Simulation summary

r2SCAN run on MnTa₂Se₄ (C2/m), at 600 kelvin (remark: metallic, and in good metals electrons carry most of the heat; the lattice part leaves out scattering by electrons, so may be too high) finished: phonon thermal conductivity along the a axis = 1.0 W m⁻¹ K⁻¹, phonon thermal conductivity along b = 2.1 W m⁻¹ K⁻¹, lattice thermal conductivity along [001] = 1.7 W m⁻¹ K⁻¹
r2SCAN+U run on Sr₂NiFeO₆ (Fm3̄m) finished: unscreened free-carrier plasma energy ħω_p = 3.60 eV, lowest-energy plasmon = 4.19 eV, width of the transparent region above the plasmon frequency = 0.00 eV, solar absorptivity of the opaque material = 59 %, daylight transmission at 10 nm thickness = 60 %, average interband ε₂ between 800 and 2500 nm = 8.2
r2SCAN run on RhZnIn (Cmcm) finished: electric field gradient V_zz at Rh = -3.95 ×10²¹ V/m², Rh-site field-gradient asymmetry parameter = 0.91, electric field gradient V_zz at Zn = 10.4 ×10²¹ V/m², Zn-site field-gradient asymmetry parameter = 0.31, absolute value of the nuclear quadrupole coupling constant of zinc = 30.6 MHz, frequency of the uppermost Zn NQR line = 9.00 MHz
r2SCAN run on Sr2MgPt4As3 (P-4m2) finished: reflectivity at 450 nm = 37 %, reflectivity at 550 nm = 49 %, reflectivity at 633 nm = 47 %, reflectivity at 650 nm = 48 %
r2SCAN run on Ba₃SnO (Cmcm) finished: magnetic moment per atom = 0.00 Bohr magnetons per atom
Boltzmann equation in r2SCAN+rVV10, with Cu's mass set to 107.9 run on AgCuIn₂Te₂Se₂ (C2), temperature: 300, mass of: Cu, mass: 107.9 finished: orientation-averaged phonon thermal conductivity at 300 K from the Boltzmann transport equation using r²SCAN and a modified mass for one element = 2.09 W m⁻¹ K⁻¹, largest eigenvalue of κ_lat (r2SCAN, phonon BTE, T = 300 K, one element's mass altered) = 2.35 W m⁻¹ K⁻¹, smallest principal component of the lattice thermal conductivity tensor at 300 K from the Boltzmann transport equation with r²SCAN and a modified mass for one element = 1.87 W m⁻¹ K⁻¹, ratio of maximum to minimum directional lattice thermal conductivity at 300 K from the Boltzmann transport equation with r2SCAN and an altered atomic mass for one element = 1.26, orientationally averaged lattice thermal conductivity κ_l at 300 K with monoisotopic elements and mass substitution on one species (Peierls–Boltzmann equation, r2SCAN) = 2.10 W m⁻¹ K⁻¹, average frequency-normalised phonon broadening at 300 K from Boltzmann transport in r2SCAN with a modified mass for one element = 3.95 %
r2SCAN+rVV10 with HSE06 band edges run on ordered Cs₀.₄Rb₀.₆Br (C2/m), Ba_Rb, Wyckoff 2a (0, 0, 0), at the chemical potential limit that most favors the defect finished: charge-state +1 formation energy (E_F at the VB maximum) = -4.53 eV, charge-state 0 formation energy (E_F at the VB maximum) = 0.45 eV
HSE06 run on Rb₂N₃I (P4/mbm) finished: calculated smallest direct gap = 5.209 eV
r2SCAN+rVV10 run on C₂H₁₄N₆O₆P₂Zn (Fdd2) finished: average Bader volume of Zn = 11.1 Å³, average Bader volume of C = 4.5 Å³, average Bader volume of P = 3.7 Å³, average Bader volume of O = 17.1 Å³, average Bader volume of N = 17.6 Å³, average Bader volume of H = 3.7 Å³
r2SCAN run on ZrPt₅ (Cmmm) finished: calculated band gap with SOC = 0.00 eV
r2SCAN run on KTlPb2Cl6 (R3), +2% biaxial strain in the (10-10) plane finished: E_strained − E_unstrained = 1.441 meV per atom, mean in-plane stress (negative in compression) = 0.356 GPa
r2SCAN run on TlScF4 (C2/c), neutral Tl vacancy, Tl-rich finished: E_f (unrelaxed) = 4.28 eV, net magnetic moment change Δμ = 1 μB
CCSD(T) embedded in RPA+ run on zinc-blende InP, vanadium hopping between interstitial positions, 2+ charge state, unpaired electrons: 3 finished: energy barrier for migration in three dimensions = 1.00 eV
r2SCAN+rVV10 with HSE06 band edges run on orthorhombic Ba₂ZnBi₂(010)/tetragonal CuGaSe₂(101) heterostructure finished: valence band step from CuGaSe₂ to Ba₂ZnBi₂ = 1.19 eV, conduction band step from CuGaSe₂ to Ba₂ZnBi₂ = -0.141 eV
r2SCAN shifted to the HSE06 gap run on FrLiCdO₂ (C2/m) finished: calculated absorption onset relative to the band gap = 0.12 eV, threshold energy for direct absorption of 10 per micrometer = 3.81 eV, absorption coefficient at 589 nm from direct transitions = 0.00 per μm, limiting efficiency of a 0.5-micrometre-thick solar cell based on the direct absorption spectrum = 9.6 %
LDA run on V₂SiP₂S₂ (P6̄m2) finished: formation energy per atom = -0.45 eV/atom